phonons at Γ and the response to a field (r2SCAN+rVV10) predicts that orthorhombic Cs2AgTaTe4 (cesium silver tantalum telluride) (space group Fddd, orthorhombic) has a static permittivity entered in the AMSET transport calculation of 7.3 and an effective polar optical phonon energy ħω_po of 9 meV.